Computed values

## Cu3PSe4 (I-42m)
r2SCAN meta-GGA results
bulk over shear modulus: 2.39
longitudinal sound speed: 4.54 km/s
transverse sound speed: 2.35 km/s
mean sound speed: 2.63 km/s
Debye temperature: 287 K
minimum lattice thermal conductivity: 0.69 W/(m K)